First-principles data

| compound | space group | functional | result |
|---|---|---|---|
| anti-CdI2-type Ag₂F | - | DFT (PBEsol) | volume of the unit cell 43.01 Å³; number of atoms in the cell 3 |
| K2CdGeSe4 | I-42m | HSE06 hybrid DFT | unit cell volume (16 atoms) 453.4 Å³ |
| CaICl₃ | P2/m | r2SCAN+rVV10 | cell volume (5 atoms) 157.9 Å³ |
| Fr₂NaGaCl₆ | Fm3̄m | PET-MAD-S 1.6 (machine-learned potential) | unit-cell volume 1127 Å³; number of formula units Z 4 |